Calculated properties

r2SCAN+rVV10 predicts that the (20-1) face of Be5 F12 Li1 N1 O1 [P1] (remark: may be polar) has a surface energy of 0.5 J/m2.

r2SCAN+D4 predicts that the (0001) surface of TaWSe4 [P-6m2] has a surface energy of 0.1 J/m2.

r2SCAN+rVV10 gives the (001) surface of AgGaSe2 [P-4m2] (remark: may be polar) a surface energy of 1.1 J/m2.

r2SCAN+D3(BJ) predicts that the (001) surface of Sc6AlN7 [C2/m] (13.8 Å film) has a surface energy of 2.4 J/m2.